compound & space group & theory & result \\
\hline
Bi1 Se1 U2 & R-3m & r2SCAN & unit cell volume (hexagonal axes) 356.4 Å³; number of atoms in the cell 12 \\
Al4 Ga2 Mn6 Y1 & Amm2 & r2SCAN & unit cell volume (Z = 2) 410.0 Å³; volume per atom 15.77 Å³ \\
magnesium thioaluminate & R-3m & PBEsol+D3 & unit cell volume (hexagonal axes, Z = 3) 421.2 Å³; volume per atom 20.06 Å³ \\
Mo1 Nb1 Pt6 & P-6m2 & PET-OMat-S (machine-learned potential) & unit cell volume (8 atoms) 126.0 Å³; volume per atom 15.75 Å³ \\
Hg1 P2 & Pna21 & r2SCAN & unit cell volume (12 atoms) 276.8 Å³ \\
Al1 As3 Ga3 N1 & Pmm2 & GFN1-xTB (tight binding) & unit cell volume 161.7 Å³; number of atoms in the cell 8; volume per atom 20.22 Å³ \\
Pb1 Pd5 & C2/m & PBEsol & unit cell volume (12 atoms) 188.9 Å³ \\
Al3BS6 & P1 & r2SCAN & unit cell volume (10 atoms) 197.3 Å³ \\
Ge1 Si3 & R3m & HSE06 & unit cell volume (hexagonal axes) 497.6 Å³; number of formula units Z 6 \\
RaIn2Br6 & R3 & r²SCAN+D3(BJ)-ATM+SOC & unit cell volume (hexagonal axes) 1089 Å³; number of formula units Z 3; volume per atom 40.33 Å³ \\
w-boron nitride & - & r2SCAN & unit cell volume (4 atoms) 23.58 Å³; volume per atom 5.895 Å³ \\
Cs1 Fe1 O2 & I-42d & r2SCAN & unit cell volume (Z = 4) 293.6 Å³ \\